Calculated properties

Task: estimate the HSE06 result for orthorhombic FeCl<sub>2</sub>F<sub>2</sub> (space group Cmmm, No. 65).
Answer: largest absolute integrated magnetization in any Fe atomic sphere 4.03 μ_B, largest absolute integrated magnetization in any Cl atomic sphere 0.23 μ_B and largest absolute integrated magnetization in any F atomic sphere 0.19 μ_B